Simulation summary

Cu2GeSeS2 [Cc] by r²SCAN+rVV10 -> density 4.98 g/cm³, energy above the lowest-energy combination of other phases 2 meV atom⁻¹, atomisation energy per atom 3.91 eV/atom
BaW4O12 [Im-3m] by r²SCAN+U -> Ba 5d projected DOS at the Fermi level (states/eV per Ba atom) 0.014, W 5d projected DOS at the Fermi level (states/eV per W atom) 0.56, O 2p projected DOS at the Fermi level (states/eV per O atom) 0.042
Ga2 Pd3 Y3 [No. 63] by r2SCAN -> Bader volume averaged over Y sites 16.5 Å3, Bader volume averaged over Pd sites 25.8 Å3, Bader volume averaged over Ga sites 18.8 Å3
Bi1 O6 Sc1 Zn2 [No. 146] by r2SCAN (remark: signs depend on the cell's orientation) -> ionic contribution to the Pockels coefficient r13 4.31 pm/V, ionic contribution to the Pockels coefficient r51 1.86 pm/V, ionic contribution to the Pockels coefficient r22 0.23 pm/V, ionic contribution to the Pockels coefficient r41 -0.39 pm/V, ionic contribution to the Pockels coefficient r11 0.03 pm/V, ionic contribution to the Pockels coefficient r33 0.25 pm/V
B1 Cl12 Y7 [No. 148] by HSE06 -> calculated electronic band gap 0.00 eV
Ca2 Cu1 Rh2 [No. 71] by r2SCAN (remark: metallic, and in good metals electrons carry most of the heat) -> B/G ratio 2.44, longitudinal sound velocity 4.70 km s⁻¹, speed of sound (transverse waves) 2.42 km s⁻¹, mean sound velocity vm 2.71 km s⁻¹, characteristic Debye temperature Θ 298 K, amorphous limit of the lattice thermal conductivity 0.73 W/m·K
Ni1 O6 Rb1 S2 [No. 148] by r²SCAN+U -> μ0M 0.078 T, spin polarization at the Fermi level 100 %
As1 Cu8 Ge2 [No. 71] by r2SCAN -> bare conduction-electron plasma energy Ep 5.91 eV, minimum unscreened plasma energy over polarizations 5.19 eV, energy of the lowest plasmon mode 15.06 eV, LSPR quality factor −ε′/ε″ (λ = 633 nm) 0.02, total solar absorptance of an opaque surface 37 %, visible light transmittance of a 10 nm film 36 %
Se5 Ta1 Te3 W3 [No. 156], neutral V_{Se} defect (site 2 of 5), 48-atom cell by MVS (remark: doubtful: the cells may differ in a second way, such as a distortion that only some of them made, so their differences needn't come from the stated change) -> electronic density of states near the Fermi level (within about 0.4 eV) 0.219 states/eV per atom
La2FeCrO6 [P21/c], at 300 K by r²SCAN+U -> heat-carrier mean free path (median) 71 nm, median group velocity of heat-carrying phonons 3.2 km s⁻¹, median τ of heat-carrying phonons 16 ps
C1 Mn2 Zn1 [No. 194] by r2SCAN -> Mn 3d projected DOS at the Fermi level (states/eV per Mn atom) 0.49, Zn 3d projected DOS at the Fermi level (states/eV per Zn atom) 0.011, C 2p projected DOS at the Fermi level (states/eV per C atom) 0.083
As1 Si1 Zr1 [No. 129] by r2SCAN -> σ_abs/V for a small spherical nanoparticle in water at λ = 400–700 nm 9.7 μm²/μm³, σ_abs/V for a small spherical nanoparticle in water at λ = 700–1350 nm 7.1 μm²/μm³
bcc Nb(100) deposited on ferroelectric orthorhombic HfO2(100) by r²SCAN+rVV10 (remark: this method failed a lab check: work of separation) -> work of separation (WoS) 2.28 J/m²
Al1 Be1 Na3 O8 Si2 [No. 18], conduction electrons by r²SCAN with spin–orbit coupling -> Seebeck coefficient S at T = 900 K and doping concentration 1e+18 cm⁻³ -547 μV K⁻¹, Seebeck coefficient S at T = 900 K and doping concentration 1e+19 cm⁻³ -350 μV K⁻¹, Seebeck coefficient S at T = 900 K and doping concentration 1e+20 cm⁻³ -166 μV K⁻¹
ordered Sr0.5Ca0.5AuBi [No. 164] by r²SCAN+rVV10 -> NN Au–Bi separation 2.79 Å, NN Ca–Au separation 3.28 Å, NN Sr–Bi separation 3.46 Å
Pt1 Sc2 [No. 189] by r2SCAN -> density of states at the Fermi energy including spin-orbit interaction 1.04 per eV per atom, SOC-corrected cohesive energy 5.38 eV/atom
La4Au [I4/mmm] by r2SCAN -> total spin magnetization with SOC 1.12 μB per formula unit
SrCa3Cu [Pm-3m] by r2SCAN -> bare conduction-electron plasma energy Ep 3.17 eV, energy of the lowest plasmon mode 4.21 eV, above-plasmon transparency window width 0.00 eV, LSPR quality factor −ε′/ε″ (λ = 633 nm) 1.2, total solar absorptance of an opaque surface 34 %, visible light transmittance of a 10 nm film 55 %
Ce1 Te6 Tl3 U2 [No. 12] by r²SCAN+rVV10 -> Bader volume averaged over Tl sites 32.6 Å3, Bader volume averaged over Ce sites 23.1 Å3, Bader volume averaged over U sites 24.6 Å3, Bader volume averaged over Te sites 43.9 Å3
InAl2GaSb3As [Pm], +2% biaxial strain in the (001) plane by SG4 -> total energy per atom referenced to zero strain 6.909 meV atom⁻¹, mean in-plane stress (negative in compression) 1.902 GPa
As4 Be1 Sn2 Zn1 [No. 82], Zn_{Be} defect, in the growth that favours it most by r²SCAN with HSE06 band edges -> defect formation enthalpy with the Fermi energy at midgap 0.08 eV
AgPSe [Pnma], (011) surface by r²SCAN+rVV10 -> surface energy per unit area 0.40 J/m²
Hf1 O1 Sc1 Zr2 [No. 123] by r2SCAN -> 450 nm reflectance 60 %, 550 nm reflectance 58 %, 633 nm reflectance 58 %, 650 nm reflectance 58 %
Ga1 Te4 Zr2 [No. 12] by r²SCAN+rVV10 -> density of states at the Fermi energy including spin-orbit interaction 0.39 per eV per atom